* gadolinium pyrosilicate (Pnma): r2SCAN shear modulus 61 GPa, Young's modulus 156 GPa